{"formula": "rhombohedral HgIrRu3Sb9Te3", "sg": "R3", "xc": "r²SCAN", "magnetic moment [μB per formula unit]": 0.00}
{"formula": "hexagonal Sc2RbCsCl6", "sg": "P63/mmc", "xc": "r2SCAN+rVV10", "magnetic moment [μB per formula unit]": 0.00}